With r²SCAN+rVV10, we obtain for Sr₂SnBiN (P4/mmm, #123) a conventional cell volume of 129.4 Å³ and a number of atoms in the cell of 5.
With DFT (PBEsol), we obtain for Sr₄MgO₅ (I4/mmm, #139) a conventional cell volume (20 atoms) of 312.7 Å³.
With PET-MAD-S 1.6 (machine-learned potential), we obtain for Mg₃HgZnS₅ (R3m, #160) a conventional cell volume (hexagonal axes) of 681.3 Å³ and a number of atoms in the cell of 30.
Calculations on SnOS (P213) with DFT (PBEsol) yield a conventional cell volume of 187.0 Å³ and a number of formula units Z of 4.
With PET-OMat-S (machine-learned potential), we obtain for CoRuNi₃Si₁₀ (Imm2, #44) a conventional cell volume of 406.5 Å³, a number of formula units Z of 2 and a volume per atom of 13.55 Å³.
With r²SCAN+rVV10, we obtain for Gd₃Mg₈Bi₈ (R-3m, #166) a conventional cell volume (hexagonal axes) of 1645 Å³, a number of atoms in the cell of 57 and a volume per atom of 28.86 Å³.
With HSE06 hybrid DFT, we obtain for P₂Se₅ (P2₁/c, #14) a conventional cell volume of 922.6 Å³ and a number of formula units Z of 4.
With r²SCAN+SOC, we obtain for Ga₄AlSb₄As (Imm2, #44) a conventional cell volume of 554.1 Å³, a number of formula units Z of 2 and a volume per atom of 27.71 Å³.
With DFT-LDA, we obtain for Ta2NbC3 (Immm) a conventional cell volume of 129.6 Å³, a number of atoms in the cell of 12 and a volume per atom of 10.80 Å³.
With r2SCAN meta-GGA, we obtain for TaFeIrGa (F-43m) a conventional cell volume of 229.3 Å³ and a number of formula units Z of 4.
Calculations on Hf₄Ti₂SiGe₃ (Amm2, #38) with r2SCAN meta-GGA yield a conventional cell volume of 353.9 Å³ and a number of formula units Z of 2.
Calculations on LiLa2PtO6 (P21/c) with r2SCAN meta-GGA yield a conventional cell volume of 247.4 Å³, a number of formula units Z of 2 and a volume per atom of 12.37 Å³.
With HISS, we obtain for AgCuTl₂S₄ (I-42m, #121) a conventional cell volume (Z = 2) of 376.2 Å³.
Calculations on orthorhombic CuTa₂O₆ with r²SCAN+U yield a conventional cell volume (Z = 4) of 425.5 Å³.
With PET-OMAD-S (machine-learned potential), we obtain for Ti₁₀PdPt (C2/m, #12) a conventional cell volume (Z = 2) of 382.5 Å³.
With DFT (PBEsol), we obtain for Sr₃Ru₂S₇ (C2/m, #12) a conventional cell volume of 498.8 Å³, a number of atoms in the cell of 24 and a volume per atom of 20.78 Å³.
Calculations on LaGe2 (R-3m) with DFT (PBEsol) yield a conventional cell volume (hexagonal axes) of 221.1 Å³ and a number of formula units Z of 3.
Calculations on RuNiCo₂ (P4/mmm, #123) with DFT (PBEsol) yield a conventional cell volume of 44.42 Å³, a number of formula units Z of 1 and a volume per atom of 11.11 Å³.
Calculations on BeB₂O₄ (P2₁/m, #11) with r2SCAN meta-GGA yield a conventional cell volume (14 atoms) of 99.82 Å³.
Calculations on NaLa₂TlTe₄ (P2/m, #10) with MACE-MPA-0 (machine-learned potential) yield a conventional cell volume (Z = 1) of 301.3 Å³.
Calculations on V₄Pt (R-3m, #166) with PET-MAD-S 1.6 (machine-learned potential) yield a conventional cell volume (hexagonal axes, 15 atoms) of 202.6 Å³ and a volume per atom of 13.50 Å³.
Calculations on KCuO (I4/mmm) with r2SCAN meta-GGA yield a conventional cell volume (Z = 8) of 467.8 Å³ and a volume per atom of 19.49 Å³.
Calculations on Rb2Ir2F13 (P-1) with r2SCAN meta-GGA yield a conventional cell volume of 564.1 Å³ and a number of atoms in the cell of 34.
With r2SCAN meta-GGA, we obtain for MgZn₂ (C2/c, #15) a conventional cell volume of 195.0 Å³ and a number of atoms in the cell of 12.
With PET-OMAD-S (machine-learned potential), we obtain for Pt₂AgCu₃ (Amm2, #38) a conventional cell volume (Z = 2) of 162.2 Å³.
Calculations on Hg₂TaOF₅ (P1, #1) with r²SCAN+rVV10 yield a conventional cell volume (9 atoms) of 149.0 Å³.
Calculations on Li₂BiSbS₆ (R-3, #148) with DFT (PBEsol) yield a conventional cell volume (hexagonal axes, Z = 3) of 640.0 Å³ and a volume per atom of 21.33 Å³.
With PET-OMAD-S (machine-learned potential), we obtain for L12 ZrIr3 (Pm-3m) a conventional cell volume (4 atoms) of 60.78 Å³.
With DFT (PBE), we obtain for PbZrS₃ (P4mm, #99) a conventional cell volume (Z = 1) of 135.9 Å³ and a volume per atom of 27.17 Å³.
With SOGGA, we obtain for PtCuGa₄ (P4/mmm, #123) a conventional cell volume of 98.19 Å³, a number of atoms in the cell of 6 and a volume per atom of 16.37 Å³.
Calculations on Ag₂SbGaSe₄ (Ama2, #40) with r2SCAN meta-GGA yield a conventional cell volume (32 atoms) of 891.0 Å³.
With r2SCAN meta-GGA, we obtain for Cs₂SmF₅ (Pnma, #62) a conventional cell volume of 666.6 Å³ and a number of formula units Z of 4.